Calculated properties

## BaSb2Se4 [P21/c], interstitial H, in the growth that favours it most
r2SCAN+rVV10 with HSE06 band edges results
formation energy (charge +1, Fermi level at VBM): 0.53 eV
formation energy (charge 0, Fermi level at VBM): 1.88 eV
formation energy (charge -1, Fermi level at VBM): 2.52 eV